AgBi2S3Cl (space group P21/m, monoclinic) by HSE06 with spin–orbit coupling => σ/τ (undoped, 600 K) 0.00011 ×10¹⁸ per Ω m s, σ/τ (undoped, 900 K) 0.0089 ×10¹⁸ per Ω m s
indium neptunium iodide (InNpI4) (space group C2/c, monoclinic) by r2SCAN+rVV10 => average Bader volume per In atom 32.5 Å^3, average Bader volume per Np atom 23.5 Å^3, average Bader volume per I atom 50.8 Å^3
C26H30N4S4 (space group P-1, triclinic) by r2SCAN+rVV10 => average volume per atom 9.4 A^3/atom
UReB3 (space group P63/mmc) by DFT (r2SCAN) => Re(ε) at 633 nm 7.7, optical dielectric constant (imaginary part, 633 nm) 24
a-Ga0.8B0.2O0.91N0.39 on top of GaN by DFT (r2SCAN) (remark: a learned potential made the glass) => density ρ of the insulating film 4.526 g/cc, high-frequency dielectric constant of the insulator 3.676
samarium magnesium aluminum sulfide (Sm3MgAlS7) (space group P63, hexagonal) by r2SCAN shifted to the HSE06 gap (remark: 4f levels left out) => E_onset (direct absorption, α = 1/μm) 3.85 eV, theoretical offset of the absorption onset above the band gap 0.39 eV, E_onset (direct absorption, α = 10/μm) 4.05 eV, α at 589 nm (direct transitions only) 0.00 per μm, ideal PCE at 0.5 μm absorber thickness (direct transitions only) 0.2 %
intermetallic CaZn2 (space group P63/mmc, hexagonal), single tin impurity atom by DFT (r2SCAN) (remark: it replaces Zn; with a chemical potential of -0.34 eV for the replaced atom) => solution enthalpy referenced to the pure solute element -0.93 eV
La2Ir3CuSb4 (space group P-4m2) by DFT (r2SCAN) => ΔE_f -0.73 eV per atom